HSE06 run on rubidium tin phosphide (Rb2SnP2) in No. 72 finished: theoretical band gap = 1.99 eV
r2SCAN run on manganese oxide (Mn2O3) in No. 148 finished: crystallographic density D_x = 5.23 g/cc, cohesive energy (E_coh) = 5.06 eV atom⁻¹ [observed: Mn2O3 (phase not stated): density 4810 kg/m³, cohesive energy 2267.9 kJ/mol (298 K)]
r2SCAN+rVV10 run on BPS4 in No. 23 finished: electron density-of-states effective mass = 1.81 m0, minimum directional electron effective mass = 0.79 m0, electron effective mass in the heaviest direction = 2.75 m0, vertical energy gap from the conduction band edge to the next band up = 1.53 eV, valence-band DOS effective mass = 2.96 m0, smallest principal effective mass of holes = 0.93 m0
PBE run on ZnHgSeTe in No. 25 finished: atomic volume = 29.8 Å³ per atom